Simulation summary

| compound | symmetry | method | result |
|---|---|---|---|
| Pd8Si2Te | C2/m | DFT (r2SCAN) | states at the Fermi level per eV per atom of its element (Pd 4d) 0.23; states at the Fermi level per eV per atom of its element (Si 3p) 0.32; states at the Fermi level per eV per atom of its element (Te 5s) 0.063; states at the Fermi level per eV per atom of its element (Te 5p) 0.45 |
| LaMgZn5 | Pnma | DFT (r2SCAN) | states at the Fermi level per eV per atom of its element (La 5d) 1.21; states at the Fermi level per eV per atom of its element (La 4f) 0.11; states at the Fermi level per eV per atom of its element (Zn 3d) 0.010 |
| Ce5 Cu19 P12 | P31m | DFT (r2SCAN) | states at the Fermi level per eV per atom of its element (Ce 5d) 0.22; states at the Fermi level per eV per atom of its element (Ce 4f) 2.31; states at the Fermi level per eV per atom of its element (Cu 3d) 0.079; states at the Fermi level per eV per atom of its element (P 3p) 0.20 |
| Ca1 Pt2 Sr1 | P$\bar{6}$m2 | DFT (r2SCAN) | states at the Fermi level per eV per atom of its element (Sr 4d) 0.30; states at the Fermi level per eV per atom of its element (Ca 3d) 0.19; states at the Fermi level per eV per atom of its element (Pt 5d) 0.11 |
| Ag1 As4 La2 Pt3 | P$\bar{4}$m2 | DFT (r2SCAN) | states at the Fermi level per eV per atom of its element (La 5d) 0.28; states at the Fermi level per eV per atom of its element (La 4f) 0.089; states at the Fermi level per eV per atom of its element (Pt 5d) 0.22; states at the Fermi level per eV per atom of its element (Ag 4d) 0.059; states at the Fermi level per eV per atom of its element (As 4s) 0.026; states at the Fermi level per eV per atom of its element (As 4p) 0.23 |
| Zr2Ti3Ni2 | C2/m | DFT (r2SCAN) | states at the Fermi level per eV per atom of its element (Zr 4d) 0.96; states at the Fermi level per eV per atom of its element (Ti 3d) 0.91; states at the Fermi level per eV per atom of its element (Ni 3d) 0.40 |
| CaMg5Zn2 | Immm | DFT (r2SCAN) | states at the Fermi level per eV per atom of its element (Ca 3d) 0.58; states at the Fermi level per eV per atom of its element (Zn 3d) 0.003 |
| Mg5 Pd6 Si1 | Cmmm | DFT (r2SCAN) | states at the Fermi level per eV per atom of its element (Pd 4d) 0.23; states at the Fermi level per eV per atom of its element (Si 3p) 0.61 |